Simulation summary

Q: What does r2SCAN give for Bi<sub>24</sub>O<sub>37</sub> (P1, #1)?
A: The cell volume V is 1045 Å³ and the number of formula units Z is 1.

Task: estimate the MACE-MPA-0 (machine-learned potential) result for WVN2 (P4/mmm).
Answer: cell volume V (Z = 1) 37.27 Å³

Q: What does HSE06 give for CdHgTe<sub>7</sub>Zn<sub>5</sub> (R3m, #160)?
A: The cell volume V (hexagonal axes, Z = 3) is 1292 Å³ and the volume per atom is 30.76 Å³.

Q: What does r²SCAN+rVV10 give for F<sub>8</sub>HfPb (Amm2, #38)?
A: The cell volume V is 229.6 Å³ and the number of atoms in the cell is 20.

Q: What does r2SCAN give for In<sub>2</sub>Mg<sub>7</sub> (P-31m, #162)?
A: The cell volume V is 205.6 Å³, the number of atoms in the cell is 9 and the volume per atom is 22.84 Å³.

Q: What does r2SCAN give for AlHfIrRh (F-43m, #216)?
A: The cell volume V (Z = 4) is 248.0 Å³.

Task: estimate the rVV10 result for TaPt4Se8Te2 (P3m1).
Answer: cell volume V 350.2 Å³ and number of formula units Z 1

Task: estimate the r²SCAN+rVV10 result for Ga2Te3 (Imm2).
Answer: cell volume V (10 atoms) 313.1 Å³